{"formula": "Ba3C11O2", "sg": "C2/m, No. 12", "xc": "r²SCAN", "remark": "the magnetic order is undecided", "total magnetic moment per formula unit [μB]": 0.35}
{"formula": "LiLa4ScTiO10", "sg": "P21, No. 4", "xc": "r²SCAN", "total magnetic moment per formula unit [μ_B]": 0.00}
{"formula": "AgIn3Te5", "sg": "C222, No. 21", "xc": "r²SCAN", "total magnetic moment [μB per formula unit]": 0.00}
{"formula": "Al7CrRu8O32", "sg": "P-1", "xc": "r²SCAN", "remark": "the magnetic order is undecided", "total magnetic moment [μB/formula unit]": 0.00}
{"formula": "Ba3FeSbO7", "sg": "Cmcm, No. 63", "xc": "r2SCAN+U", "magnetic moment [μB per formula unit]": 0.00}
{"formula": "Sr2CdPuO6", "sg": "P21/c, No. 14", "xc": "r²SCAN", "net moment [μB/formula unit]": 0.00}
{"formula": "TiNb2O7", "sg": "P1, No. 1", "xc": "r²SCAN", "total magnetic moment [μB/formula unit]": 0.00}
{"formula": "NbWTiO9", "sg": "P3m1, No. 156", "xc": "r2SCAN-L", "remark": "another spin order may be lower", "net moment per formula unit [μB]": 3.0}
{"formula": "Pb4AlRuTa2O12", "sg": "I4/mmm, No. 139", "xc": "optB86b-vdW", "remark": "another spin order may be lower", "net moment per formula unit [μB]": 1.00}
{"formula": "Co3NiRu4", "sg": "Im-3m, No. 229", "xc": "r²SCAN", "remark": "another spin order may be lower", "net magnetic moment [μB per formula unit]": 11.32}
{"formula": "MnNi2Al5", "sg": "I4/mmm", "xc": "SOGGA", "total spin moment [μB per formula unit]": 2.31}
{"formula": "Cs2BeAlTiO4(AsO4)", "sg": "P21", "xc": "r²SCAN", "magnetic moment per formula unit [μB]": 0.00}
{"formula": "BaSi6ON8", "sg": "Imm2", "xc": "r²SCAN", "total spin moment per formula unit [μB]": 0.00}
{"formula": "Mn2IrIn", "sg": "F-43m, No. 216", "xc": "LDA (VWN)", "remark": "another spin order may be lower", "net moment [μB/formula unit]": 1.08}
{"formula": "Cu3S2F2", "sg": "P21/c, No. 14", "xc": "r²SCAN", "net moment per formula unit [μB]": 0.00}
{"formula": "LiCuAl2", "sg": "P-3m1", "xc": "r²SCAN", "magnetic moment [μB per formula unit]": 0.00}
{"formula": "MoAu3", "sg": "I4/mmm, No. 139", "xc": "r²SCAN", "remark": "another spin order may be lower", "magnetic moment per formula unit [μB]": 2.76}
{"formula": "BaPd3Al2", "sg": "P6/mmm", "xc": "r²SCAN", "total magnetic moment per formula unit [μB]": 0.00}
{"formula": "Co2AlSn", "sg": "I4/mmm, No. 139", "xc": "GGA-PBEsol", "remark": "another spin order may be lower", "magnetic moment [μB per formula unit]": 1.19}
{"formula": "(C4H6N2Br)Br", "sg": "P21/m, No. 11", "xc": "r2SCAN+D4", "magnetic moment [μB/formula unit]": 0.00}
{"formula": "AlI2Br", "sg": "Cmc21", "xc": "r2SCAN+D4", "total magnetic moment [μB/formula unit]": 0.00}
{"formula": "Co8Pt3", "sg": "C2/m, No. 12", "xc": "BEEF-vdW", "total magnetic moment [μB/formula unit]": 14.81}
{"formula": "Ac2ZnGeO6", "sg": "Fm-3m, No. 225", "xc": "r²SCAN", "magnetic moment per formula unit [μB]": 0.00}
{"formula": "Zr6OsSb2", "sg": "P-62m, No. 189", "xc": "r²SCAN", "net moment per formula unit [μB]": 0.00}
{"formula": "Ta2Fe4ZnSn", "sg": "P4/mmm", "xc": "r2SCAN+rVV10", "net moment [μB/formula unit]": 0.00}
{"formula": "filled Re3B-type V3PN", "xc": "r²SCAN", "magnetic moment [μB per formula unit]": 0.00}
{"formula": "Na3N", "sg": "P6/mmm, No. 191", "xc": "r²SCAN", "total magnetic moment [μB per formula unit]": 0.00}
{"formula": "Mn2CoAl", "sg": "F-43m", "xc": "PBEsol+SOC", "magnetic moment per formula unit [μB]": 7.09}
{"formula": "VNiBe2", "sg": "Fm-3m, No. 225", "xc": "GGA-PBEsol", "net moment per formula unit [μB]": 1.30}
{"formula": "KMn7O12", "sg": "Im-3", "xc": "r²SCAN", "magnetic moment [μB per formula unit]": 26.0}
{"formula": "CrCoCl3Br3", "sg": "R3, No. 146", "xc": "rev-vdW-DF2", "remark": "another spin order may be lower", "total magnetic moment per formula unit [μ_B]": 3.00}
{"formula": "La2AlGe", "sg": "Pmmn", "xc": "GGA-PBE", "magnetic moment [μB per formula unit]": 0.30}